First-principles data

## LaSc$_3$S$_6$ (C2/m, monoclinic)
DFT (r2SCAN) results
unit-cell volume (Z = 2): 486.8 Å³

## matlockite-type BaBrF (P4/nmm)
DFT (r2SCAN) results
unit-cell volume: 153.0 Å³
number of formula units Z: 2

## Rb$_4$Ga$_4$Ge$_{19}$ (P$\bar{4}$3n, cubic)
DFT (r2SCAN) results
unit-cell volume (Z = 2): 1265 Å³

## Nb3CuAu2Zn6 (Cmmm)
r²SCAN+SOC results
unit-cell volume: 365.8 Å³
number of atoms in the cell: 24
volume per atom: 15.24 Å³

## rock salt SrO
LAK results
unit-cell volume (Z = 4): 141.1 Å³

## La$_2$GaSi$_2$ (C2/m, monoclinic)
DFT (r2SCAN) results
unit-cell volume: 486.6 Å³
number of atoms in the cell: 20

## WTaIrPt (Pmm2, orthorhombic)
DFT (r2SCAN) results
unit-cell volume (Z = 1): 62.28 Å³
volume per atom: 15.57 Å³

## BaInAs (Pnma, orthorhombic)
PET-OMat-S (machine-learned potential) results
unit-cell volume (12 atoms): 398.4 Å³
volume per atom: 33.20 Å³

## KLaMn$_2$O$_6$ (P4/mmm, tetragonal)
DFT (r2SCAN) results
unit-cell volume (10 atoms): 109.9 Å³

## ThS (Fm-3m)
MACE-MPA-0 (machine-learned potential) results
unit-cell volume: 187.5 Å³
number of formula units Z: 4

## BaAu$_2$Ga$_2$ (I4/mmm, tetragonal)
r²SCAN+SOC results
unit-cell volume: 229.9 Å³
number of formula units Z: 2

## Fe$_2$MoAl (Fm$\bar{3}$m, cubic)
DFT (r2SCAN) results
unit-cell volume: 207.2 Å³
number of atoms in the cell: 16

## MgPb$_4$S$_5$ (R$\bar{3}$m, rhombohedral)
MACE-MPA-0 (machine-learned potential) results
unit-cell volume (hexagonal axes): 758.4 Å³
number of formula units Z: 3

## MgZnP$_2$S$_6$ (P$\bar{3}$1c, trigonal)
HSE06+D3 results
unit-cell volume: 384.4 Å³
number of atoms in the cell: 20

## MnPbO4 (Cmmm)
PET-OMat-S (machine-learned potential) results
unit-cell volume: 146.7 Å³
number of atoms in the cell: 12

## ZrW2Mo2C5 (P3m1)
DFT (PBEsol) results
unit-cell volume: 106.9 Å³
number of formula units Z: 1

## Sc$_3$PtMn$_2$ (P4/mmm, tetragonal)
DFT (PBEsol) results
unit-cell volume (Z = 1): 97.38 Å³

## Na$_2$MnTa$_3$O$_8$ (R3m, rhombohedral)
PET-OMat-S (machine-learned potential) results
unit-cell volume (hexagonal axes, Z = 3): 546.0 Å³

## Al$_2$P$_2$SeS$_5$ (Cm, monoclinic)
HSE06+D3(BJ) results
unit-cell volume: 434.5 Å³
number of atoms in the cell: 20

## RuPdGe2 (Pmn21)
DFT (r2SCAN) results
unit-cell volume (8 atoms): 122.3 Å³
volume per atom: 15.29 Å³

## Cu$_5$Ir (Amm2, orthorhombic)
PET-OMat-S (machine-learned potential) results
unit-cell volume: 149.1 Å³
number of formula units Z: 2

## Zr2TiNbGe2 (P-4m2)
DFT (r2SCAN) results
unit-cell volume: 110.1 Å³
number of atoms in the cell: 6
volume per atom: 18.36 Å³

## PbWO$_4$ (I4$_1$/amd, tetragonal)
DFT (r2SCAN) results
unit-cell volume (24 atoms): 416.0 Å³

## PbHgSeTe (R3m)
rSCAN results
unit-cell volume (hexagonal axes): 355.0 Å³
number of formula units Z: 3